{"formula": "spinel cadmium ferrite", "sg": "Fd-3m, cubic", "xc": "r²SCAN+U", "Neel temperature [K]": 14, "mean field temperature [K]": 36, "Curie Weiss temperature [K]": -118, "measured": "Néel temperature 13 K (spinel), Curie-Weiss temperature -53 K (spinel)"}
{"formula": "tetragonal Ti2MoFe", "sg": "P4/mmm, tetragonal", "xc": "r2SCAN", "Neel temperature [K]": 882, "mean field temperature [K]": 1220, "Curie Weiss temperature [K]": 1080, "fastest magnon speed [km/s]": 30}
{"formula": "cubic manganese difluoride (MnF2)", "sg": "Pa-3, cubic", "xc": "r²SCAN+U", "Neel temperature [K]": 9.6, "mean field temperature [K]": 27, "Curie Weiss temperature [K]": -80, "magnon bandwidth [meV]": 5.5, "measured": "MnF2 (body-centred tetragonal, P42/mnm): Curie-Weiss temperature -82 K; MnF2 (rutile, P42/mnm): Néel temperature 67.7 K"}
{"formula": "tetragonal Gd2O2(SeO4)", "sg": "I-42m, tetragonal", "xc": "r2SCAN", "Neel temperature [K]": 6.1, "mean field temperature [K]": 14, "Curie Weiss temperature [K]": -20}
{"formula": "monoclinic ZnMn2(PO4)2·H2O", "sg": "P21/c, monoclinic", "xc": "r²SCAN+U", "Neel temperature [K]": 16, "mean field temperature [K]": 32, "Curie Weiss temperature [K]": -36, "magnon bandwidth [meV]": 3.3, "fastest magnon speed [km/s]": 1.2, "slowest magnon speed [km/s]": 0.66}